Simulation summary

Calculations on HfZrCSe (P-3m1) with DFT-r2SCAN yield an elastic modulus c11 of 295 GPa, an elastic modulus c12 of 84.6 GPa, an elastic modulus c13 of 98.2 GPa, an elastic modulus c33 of 318 GPa, an elastic modulus c44 of 131 GPa and an elastic modulus c14 of 2.0 GPa.
Calculations on chromium niobate (C2/m) with r2SCAN+U yield an elastic modulus c11 of 295 GPa, an elastic modulus c12 of 118 GPa, an elastic modulus c13 of 101 GPa, an elastic modulus c22 of 381 GPa, an elastic modulus c23 of 75.7 GPa and an elastic modulus c33 of 350 GPa.
With r2SCAN+rVV10, we obtain for WO(SO4)2 (P21/c) an elastic modulus c11 of 24.4 GPa, an elastic modulus c12 of 8.2 GPa, an elastic modulus c13 of 16.4 GPa, an elastic modulus c22 of 28.5 GPa, an elastic modulus c23 of 13.6 GPa and an elastic modulus c33 of 38.0 GPa.
With r2SCAN+U, we obtain for Ag3CrF7 (Cm) an elastic modulus c11 of 78.9 GPa, an elastic modulus c12 of 59.9 GPa, an elastic modulus c13 of 48.4 GPa, an elastic modulus c22 of 87.7 GPa, an elastic modulus c23 of 49.4 GPa and an elastic modulus c33 of 74.3 GPa.